Cu4BeO5 [I-4m2] by a test of r2SCAN+U's magnetic order (no splitting calculated) (remark: not an altermagnet) → average altermagnetic spin splitting (HSE06) 0.000 eV
monoclinic Ni5GeO4(BO3)2 [C2/c] by a test of r2SCAN+U's magnetic order (no splitting calculated) → average altermagnetic spin splitting (HSE06) 0.000 eV
Fe2Se3 [Cmc21] by a study of an altermagnet's splitting in HSE06 (with r2SCAN's k-mesh correction) (remark: from a coarse k-mesh) → average altermagnetic spin splitting (HSE06) 0.045 eV